When SrTeO3 (space group P21/c) is calculated with DFT (PBEsol), the cell volume V is 336.1 Å³ and the number of formula units Z is 4.
We ran DFT (r2SCAN) on AsCu2S4Sb (space group P21/c) and found that its cell volume V (Z = 4) is 641.6 Å³.
We ran DFT (PBEsol) on chalcopyrite copper gallium selenide and found that its cell volume V is 344.4 Å³ and its number of atoms in the cell is 16.
We ran DFT (LDA) on FePd2Au (space group R-3m) and found that its cell volume V (hexagonal axes, Z = 3) is 170.2 Å³.
When Ag3Cl2NbP2 (space group Fmm2) is calculated with r2SCAN+rVV10, the cell volume V is 666.0 Å³, the number of formula units Z is 4 and the volume per atom is 20.81 Å³.
When Ga3AlIn2N6 (space group P31m) is calculated with PET-OMat-S (machine-learned potential), the cell volume V (12 atoms) is 154.6 Å³.
When Ag3RbTe2 (space group P-3m1) is calculated with PET-OMat-S (machine-learned potential), the cell volume V (Z = 1) is 231.3 Å³.
We ran DFT (r2SCAN) on Sc5Mo2C7 (space group Imm2) and found that its cell volume V (28 atoms) is 331.2 Å³.
When RbBaP (space group Pnma) is calculated with r2SCAN+rVV10, the cell volume V is 431.6 Å³ and the number of formula units Z is 4.
We ran PET-OMAD-S (machine-learned potential) on Co2NiSi6 (space group I4/mmm) and found that its cell volume V is 226.6 Å³ and its number of atoms in the cell is 18.
When C3Sb2Ta5 (space group R-3m) is calculated with DFT (r2SCAN), the cell volume V (hexagonal axes, 30 atoms) is 443.4 Å³ and the volume per atom is 14.78 Å³.
When Pt9WZn2 (space group P4/mmm) is calculated with DFT (r2SCAN), the cell volume V is 179.3 Å³ and the number of atoms in the cell is 12.
When AgAl2La6 (space group Immm) is calculated with DFT (r2SCAN), the cell volume V is 1157 Å³ and the number of atoms in the cell is 36.
When AcNi2As2 (space group Pnma) is calculated with DFT (PBEsol), the cell volume V is 363.2 Å³ and the number of formula units Z is 4.
We ran DFT (r2SCAN) on K5NaS3 (space group P-62m) and found that its cell volume V (9 atoms) is 293.3 Å³.
We ran PBE+D2 on c-boron phosphide and found that its cell volume V (Z = 4) is 92.07 Å³ and its volume per atom is 11.51 Å³.
We ran PET-OMat-S (machine-learned potential) on Ag3AuBa3In2 (space group Cm) and found that its cell volume V (18 atoms) is 559.8 Å³ and its volume per atom is 31.10 Å³.
We ran MS2 on O8Si3Sn (space group P3m1) and found that its cell volume V is 232.1 Å³ and its number of formula units Z is 1.
When Fe4Si2Y (space group Pnnm) is calculated with DFT (r2SCAN), the cell volume V is 199.2 Å³ and the number of formula units Z is 2.
We ran DFT (r2SCAN) on Ba3HfO9Sn2 (space group P4/mmm) and found that its cell volume V is 213.6 Å³ and its number of atoms in the cell is 15.
We ran DFT (r2SCAN) on GdRu2 (space group Fd-3m) (remark: not the ground state; doubtful) and found that its cell volume V is 428.0 Å³ and its number of atoms in the cell is 24.
We ran mBEEF on Ta3Mo5 (space group P4/mmm) and found that its cell volume V is 127.7 Å³ and its number of atoms in the cell is 8.
When MoSe2 (molybdenum diselenide) (space group P-6m2) is calculated with vdW-DF3-opt2, the cell volume V is 66.88 Å³ and the number of atoms in the cell is 3.
We ran DFT (PBEsol) on Y2GeO5 (yttrium oxyorthogermanate) (space group Cmc21) and found that its cell volume V is 422.8 Å³, its number of atoms in the cell is 32 and its volume per atom is 13.21 Å³.
We ran DFT (r2SCAN) on Nb4MoSi2P (space group I4/mcm) and found that its cell volume V is 492.2 Å³ and its number of atoms in the cell is 32.
When CaO3SSr3 (space group Pm-3m) is calculated with SG4, the cell volume V is 154.3 Å³ and the number of atoms in the cell is 8.
When CuZr2 (space group I4/mmm) is calculated with DFT (r2SCAN), the cell volume V is 115.9 Å³ and the number of formula units Z is 2.
We ran r2SCAN+rVV10 on N20Rb4Ta5W10 (space group Amm2) and found that its cell volume V is 929.0 Å³ and its number of formula units Z is 2.
When Be2Pt (space group P6222) is calculated with DFT (r2SCAN), the cell volume V (9 atoms) is 93.87 Å³.
We ran DFT (PBEsol) on Ba4I4SSe3 (space group C2) and found that its cell volume V is 885.5 Å³ and its number of atoms in the cell is 24.
We ran hybrid DFT (HSE06) on Ge4HfTa (space group C2/m) and found that its cell volume V is 203.9 Å³ and its number of atoms in the cell is 12.
We ran hybrid DFT (HSE06) on Cd2S4SeZn3 (space group I-4m2) and found that its cell volume V is 452.8 Å³, its number of formula units Z is 2 and its volume per atom is 22.64 Å³.